Computed values

We ran GGA-PBEsol on TaWMo2N4 (tantalum tungsten molybdenum nitride) [No. 25] and found that its cell volume is 81.00 Å³ and its number of atoms in the cell is 8.
When SrO [P63mc] is calculated with rigid-ion Morse (force field), the unit cell volume is 183.1 Å³, the number of atoms in the cell is 8 and the volume per atom is 22.88 Å³.
When C7H5Br2NO2 [No. 2] is calculated with r²SCAN+rVV10, the conventional cell volume (34 atoms) is 401.5 Å³ and the volume per atom is 11.81 Å³.
When Sn2Pb3Se4Te [No. 160] is calculated with GGA-PBEsol, the unit cell volume (hexagonal axes) is 854.8 Å³, the number of formula units Z is 3 and the volume per atom is 28.49 Å³.
When Ca3NF3 [No. 221] is calculated with r2SCAN meta-GGA, the unit-cell volume (Z = 1) is 109.2 Å³.
When LaNiSi (lanthanum nickel silicide) [No. 109] is calculated with r2SCAN meta-GGA, the unit cell volume (12 atoms) is 245.2 Å³.
We ran r2SCAN meta-GGA on MgZn3Sb2S [P4/mmm] and found that its cell volume is 167.8 Å³ and its number of atoms in the cell is 7.
When LiRuIn2 intermetallic [No. 225] is calculated with r²SCAN+rVV10, the unit-cell volume (16 atoms) is 266.9 Å³.
When CaRb2I3Cl [No. 71] is calculated with GGA-PBEsol, the volume of the unit cell is 591.2 Å³ and the number of atoms in the cell is 14.
We ran r2SCAN meta-GGA on Ba2Cu5Si4 (barium copper silicide) [No. 12] and found that its unit cell volume is 432.1 Å³ and its number of atoms in the cell is 22.
We ran r²SCAN+SOC on Ta4W intermetallic [No. 166] and found that its volume of the unit cell (hexagonal axes, Z = 3) is 263.1 Å³ and its volume per atom is 17.54 Å³.
When KMnO4 (potassium manganese oxide) [No. 62] is calculated with r2SCAN meta-GGA, the cell volume (24 atoms) is 375.1 Å³.
When Au [No. 225] is calculated with MACE-MPA-0 (machine-learned potential), the unit-cell volume is 72.33 Å³ and the number of atoms in the cell is 4.
We ran PET-OMat-S (machine-learned potential) on PdSn4 intermetallic [No. 68] and found that its volume of the unit cell (Z = 4) is 498.2 Å³.
We ran vdW-DF2 on SnB2O3Br2 [No. 157] and found that its cell volume V is 146.4 Å³ and its number of atoms in the cell is 8.
We ran PBE+D3(BJ) on Mg2ZnCl6 (magnesium zinc chloride) [No. 12] and found that its volume of the conventional unit cell is 392.0 Å³, its number of atoms in the cell is 18 and its volume per atom is 21.78 Å³.